DFT results

| Compound | Case | Theory | Vacuum work function [eV] |
|---|---|---|---|
| Pt2Mo-type VNi2 | (110) face, spin-paired calculation | r²SCAN+rVV10 | 5.05 |